- potassium tetraborate (K2B4O7) (P-1, #2): r²SCANh unit cell volume (Z = 4) 616.7 Å³
- Pb3Zr2Se7 (I4/mmm): PET-OMat-S (machine-learned potential) unit cell volume 695.2 Å³, number of formula units Z 2
- Cu3AsSe4 (P-43m, #215): PBEsol conventional cell volume 169.2 Å³, number of formula units Z 1
- Sb2SeS2 (Pnma, #62): r²SCAN+rVV10 unit cell volume 525.4 Å³, number of atoms in the cell 20, volume per atom 26.27 Å³
- PtSe (R3m, #160): r²SCAN+SOC cell volume V (hexagonal axes, 18 atoms) 346.8 Å³
- Sr5N2Se2 (C2/m, #12): r2SCAN unit cell volume (18 atoms) 478.4 Å³
- BeB2O4 (I-4, #82): r2SCAN unit cell volume 96.74 Å³, number of formula units Z 2
- B1 lanthanum nitride: PBEsol volume of the unit cell 147.4 Å³, number of formula units Z 4